DFT results

PET-OMat-S (machine-learned potential) run on Al₆HfZn₂Zr₃ (space group R3m) finished: volume of the conventional unit cell (hexagonal axes) = 624.9 Å³, number of formula units Z = 3, volume per atom = 17.36 Å³
PBE run on CuNdS₂ (space group P2₁/c) finished: unit-cell volume = 322.1 Å³, number of atoms in the cell = 16
PBEsol run on Hf₂N₂O (space group I4/mmm) (remark: doubtful: it relaxed to a cell whose proportions differ from the given one's by over 8%) finished: unit-cell volume (10 atoms) = 171.2 Å³, volume per atom = 17.12 Å³
PBE run on open-framework silicon (Si24) (space group Cmcm) finished: volume of the conventional unit cell = 529.8 Å³, number of atoms in the cell = 24
PBEsol run on Ag₂InNi₂Pd (space group P3m1) finished: unit cell volume (Z = 1) = 88.06 Å³
r²SCAN run on KAl2TaO6 (space group R-3) finished: cell volume (hexagonal axes) = 361.6 Å³, number of atoms in the cell = 30, volume per atom = 12.05 Å³
MACE-MPA-0 (machine-learned potential) run on C₂Hf₃O₂Sc (space group P3m1) finished: unit cell volume (8 atoms) = 99.35 Å³
PBE run on Sr3CdFe2O6 (space group C2/m) finished: unit cell volume = 348.9 Å³, number of atoms in the cell = 24